## PrBO3 (Pnma)
r2SCAN meta-GGA results
lattice vibrational entropy at 50 K: 5.5 J/(mol K)
lattice vibrational entropy at 100 K: 23.0 J/(mol K)
lattice vibrational entropy at 200 K: 59.5 J/(mol K)
lattice vibrational entropy at 298 K: 89.0 J/(mol K)
lattice vibrational entropy at 600 K: 155.5 J/(mol K)
lattice vibrational entropy at 1000 K: 213.0 J/(mol K)

## antiperovskite Sr3SbN
r2SCAN+rVV10 results
lattice vibrational entropy at 50 K: 30.0 J/(mol K)
lattice vibrational entropy at 100 K: 79.0 J/(mol K)
lattice vibrational entropy at 200 K: 148.0 J/(mol K)
lattice vibrational entropy at 298 K: 193.5 J/(mol K)
lattice vibrational entropy at 600 K: 277.5 J/(mol K)
lattice vibrational entropy at 1000 K: 341.0 J/(mol K)

## rubidium uranium bromide (RbUBr6) (R-3)
r2SCAN+rVV10 results
lattice vibrational entropy at 50 K: 104.0 J/(mol K)
lattice vibrational entropy at 100 K: 205.6 J/(mol K)
lattice vibrational entropy at 200 K: 329.6 J/(mol K)
lattice vibrational entropy at 298 K: 406.4 J/(mol K)
lattice vibrational entropy at 600 K: 544.0 J/(mol K)
lattice vibrational entropy at 1000 K: 645.6 J/(mol K)

## Ba4La2RuSbO12 (C2/m)
r2SCAN meta-GGA results
lattice vibrational entropy at 50 K: 60 J/(mol K)
lattice vibrational entropy at 100 K: 178 J/(mol K)
lattice vibrational entropy at 200 K: 384 J/(mol K)
lattice vibrational entropy at 298 K: 538 J/(mol K)
lattice vibrational entropy at 600 K: 854 J/(mol K)
lattice vibrational entropy at 1000 K: 1100 J/(mol K)

## lithium scandium sulfide (LiScS2) (R-3m)
r2SCAN meta-GGA results
lattice vibrational entropy at 50 K: 4.4 J/(mol K)
lattice vibrational entropy at 100 K: 23.2 J/(mol K)
lattice vibrational entropy at 200 K: 68.0 J/(mol K)
lattice vibrational entropy at 298 K: 102.0 J/(mol K)
lattice vibrational entropy at 600 K: 168.0 J/(mol K)
lattice vibrational entropy at 1000 K: 218.0 J/(mol K)

## ErAgPb intermetallic (P-62m)
r2SCAN meta-GGA results
lattice vibrational entropy at 50 K: 30.3 J/(mol K)
lattice vibrational entropy at 100 K: 69.0 J/(mol K)
lattice vibrational entropy at 200 K: 117.0 J/(mol K)
lattice vibrational entropy at 298 K: 146.1 J/(mol K)
lattice vibrational entropy at 600 K: 198.0 J/(mol K)
lattice vibrational entropy at 1000 K: 236.1 J/(mol K)

## lanthanum nickel antimonide (LaNiSb) (F-43m)
r2SCAN meta-GGA results
lattice vibrational entropy at 50 K: 17.4 J/(mol K)
lattice vibrational entropy at 100 K: 50.7 J/(mol K)
lattice vibrational entropy at 200 K: 96.3 J/(mol K)
lattice vibrational entropy at 298 K: 125.1 J/(mol K)
lattice vibrational entropy at 600 K: 176.7 J/(mol K)
lattice vibrational entropy at 1000 K: 214.8 J/(mol K)

## SiTeS (P2_1/c)
r2SCAN+rVV10 results
lattice vibrational entropy at 50 K: 17.1 J/(mol K)
lattice vibrational entropy at 100 K: 39.3 J/(mol K)
lattice vibrational entropy at 200 K: 72.6 J/(mol K)
lattice vibrational entropy at 298 K: 96.9 J/(mol K)
lattice vibrational entropy at 600 K: 145.2 J/(mol K)
lattice vibrational entropy at 1000 K: 182.7 J/(mol K)

## spinel CoFe2O4 (Fd-3m)
r2SCAN+U results
lattice vibrational entropy at 50 K: 4.9 J/(mol K)
lattice vibrational entropy at 100 K: 24.5 J/(mol K)
lattice vibrational entropy at 200 K: 76.3 J/(mol K)
lattice vibrational entropy at 298 K: 125.3 J/(mol K)
lattice vibrational entropy at 600 K: 231.0 J/(mol K)
lattice vibrational entropy at 1000 K: 316.4 J/(mol K)
measured: standard entropy = 142.7 J/(mol K) (cubic, 298 K)

## LaCrO4F (C2/m)
r2SCAN meta-GGA results
lattice vibrational entropy at 50 K: 21.0 J/(mol K)
lattice vibrational entropy at 100 K: 58.1 J/(mol K)
lattice vibrational entropy at 200 K: 121.8 J/(mol K)
lattice vibrational entropy at 298 K: 171.5 J/(mol K)
lattice vibrational entropy at 600 K: 274.4 J/(mol K)
lattice vibrational entropy at 1000 K: 358.4 J/(mol K)

## copper chromium oxide (CuCrO2) (R-3m)
r2SCAN+U results
lattice vibrational entropy at 50 K: 5.6 J/(mol K)
lattice vibrational entropy at 100 K: 19.6 J/(mol K)
lattice vibrational entropy at 200 K: 48.8 J/(mol K)
lattice vibrational entropy at 298 K: 75.2 J/(mol K)
lattice vibrational entropy at 600 K: 134.0 J/(mol K)
lattice vibrational entropy at 1000 K: 182.4 J/(mol K)

## Sr2(O2)F2 (C2/m)
r2SCAN meta-GGA results
lattice vibrational entropy at 50 K: 10.2 J/(mol K)
lattice vibrational entropy at 100 K: 42.0 J/(mol K)
lattice vibrational entropy at 200 K: 108.0 J/(mol K)
lattice vibrational entropy at 298 K: 157.2 J/(mol K)
lattice vibrational entropy at 600 K: 253.8 J/(mol K)
lattice vibrational entropy at 1000 K: 328.2 J/(mol K)

## Ag2GaBO4 (I-4)
r2SCAN meta-GGA results
lattice vibrational entropy at 50 K: 25.6 J/(mol K)
lattice vibrational entropy at 100 K: 66.4 J/(mol K)
lattice vibrational entropy at 200 K: 132.8 J/(mol K)
lattice vibrational entropy at 298 K: 185.6 J/(mol K)
lattice vibrational entropy at 600 K: 300.0 J/(mol K)
lattice vibrational entropy at 1000 K: 396.0 J/(mol K)

## monoclinic CsSnCl3 (P2_1/c)
r2SCAN+rVV10 results
lattice vibrational entropy at 50 K: 51.5 J/(mol K)
lattice vibrational entropy at 100 K: 109.0 J/(mol K)
lattice vibrational entropy at 200 K: 184.5 J/(mol K)
lattice vibrational entropy at 298 K: 231.5 J/(mol K)
lattice vibrational entropy at 600 K: 317.5 J/(mol K)
lattice vibrational entropy at 1000 K: 381.0 J/(mol K)

## SnSiS3 (P2_1/c)
r2SCAN+rVV10 results
lattice vibrational entropy at 50 K: 21.0 J/(mol K)
lattice vibrational entropy at 100 K: 54.0 J/(mol K)
lattice vibrational entropy at 200 K: 109.0 J/(mol K)
lattice vibrational entropy at 298 K: 149.5 J/(mol K)
lattice vibrational entropy at 600 K: 230.0 J/(mol K)
lattice vibrational entropy at 1000 K: 292.0 J/(mol K)

## aluminum bismuth arsenide (Al2BiAs) (I-42d)
r2SCAN+rVV10 results
lattice vibrational entropy at 50 K: 19.2 J/(mol K)
lattice vibrational entropy at 100 K: 47.6 J/(mol K)
lattice vibrational entropy at 200 K: 94.8 J/(mol K)
lattice vibrational entropy at 298 K: 129.2 J/(mol K)
lattice vibrational entropy at 600 K: 195.2 J/(mol K)
lattice vibrational entropy at 1000 K: 245.2 J/(mol K)